We ran r2SCAN+DMFT at 600 K with no U on the anions on V5O6 in P-1, triclinic (double counting: following, bands: r2scan, kelvin: 600, wavelength: 633) (remark: as a metal, which may be false) and found that its theoretical paramagnetic bandgap Eg in the dynamical mean-field theory optics calculation is 0.0 eV, its DMFT reflectance at 633 nm is 19 %, its α_DMFT(λ = 633 nm) is 17.7 per μm, its DMFT optical spectral weight below 0.5 eV relative to band theory is 9 %, its solar absorptance αs of the smooth metallic surface (DMFT) is 77 % and its DMFT-calculated visible light transmission (VLT) through a 10 nm metal layer is 70 %.